First-principles data

[LDA+U] TiZrSn₂O₆ (P4mm) (remark: doubtful: it relaxed to a cell whose proportions differ from the given one's by over 8%): unit-cell volume (10 atoms) = 131.5 Å³
[PET-OMat-S (machine-learned potential)] HfSi₅N₈ (R3̄m): unit-cell volume (hexagonal axes, 42 atoms) = 392.8 Å³, volume per atom = 9.352 Å³
[HISS] Sc₂CuAuTe₄ (I4̄2m): unit-cell volume (16 atoms) = 509.1 Å³
[DFT (LDA)] zinc-blende SiSn: unit-cell volume (8 atoms) = 210.0 Å³
[SevenNet-0 (machine-learned potential)] α′-FeCo: unit-cell volume (Z = 1) = 23.05 Å³, volume per atom = 11.53 Å³
[DFT-PBEsol] SnCd₃S₃Te (Amm2): unit-cell volume = 360.3 Å³, number of atoms in the cell = 16, volume per atom = 22.52 Å³
[DFT-r2SCAN] W3GeSi2 (P4/mmm): unit-cell volume = 86.26 Å³, number of atoms in the cell = 6
[r2SCAN+rVV10] SnPBr (P4₁): unit-cell volume (Z = 4) = 354.4 Å³, volume per atom = 29.53 Å³
[optB88-vdW] Pd₅SbGe (P4/mmm): unit-cell volume = 116.7 Å³, number of formula units Z = 1
[DFT-r2SCAN] CsFeZnAs2 (P4/nmm): unit-cell volume = 251.0 Å³, number of atoms in the cell = 10
[DFT-r2SCAN] PbBa₃SbSe₂Br (Immm): unit-cell volume = 599.9 Å³, number of atoms in the cell = 16
[DFT-PBEsol] NbTa₂TiO₈ (Immm): unit-cell volume = 273.7 Å³, number of atoms in the cell = 24
[DFT-r2SCAN] La₂Pb₄O₁₁ (P2₁/c): unit-cell volume (Z = 4) = 982.6 Å³
[MACE-MPA-0 (machine-learned potential)] Nd2Ir3Pt (R-3m): unit-cell volume (hexagonal axes) = 346.4 Å³, number of atoms in the cell = 18
[DFT-r2SCAN] Pb₂Ni₂MgLa (P3̄m1): unit-cell volume (6 atoms) = 129.2 Å³
[DFT-r2SCAN] Mg3Ir4Ge4 (Immm): unit-cell volume = 351.3 Å³, number of atoms in the cell = 22
[r2SCAN+rVV10] RhAcBr (R3̄m): unit-cell volume (hexagonal axes) = 545.6 Å³, number of atoms in the cell = 18
[DFT-r2SCAN] Sn₄V₃CsSb (P6/mmm): unit-cell volume = 253.8 Å³, number of formula units Z = 1, volume per atom = 28.20 Å³
[SOGGA] MgZn2WN4 (I-42m): unit-cell volume = 195.7 Å³, number of atoms in the cell = 16
[PBE+D3] Bi₄S₅Te (C2/m): unit-cell volume (20 atoms) = 551.5 Å³
[DFT-r2SCAN] Tc₂TiO₆ (P4₂/mnm): unit-cell volume = 195.3 Å³, number of formula units Z = 2, volume per atom = 10.85 Å³
[DFT-PBEsol] Sc2TeS (P63/mmc): unit-cell volume = 161.6 Å³, number of formula units Z = 2, volume per atom = 20.20 Å³
[SG4] Sr2PtNi3 (R-3m): unit-cell volume (hexagonal axes) = 307.9 Å³, number of formula units Z = 3
[PET-MAD-S 1.6 (machine-learned potential)] Zn₆SSe₄Te (P3m1): unit-cell volume = 277.8 Å³, number of atoms in the cell = 12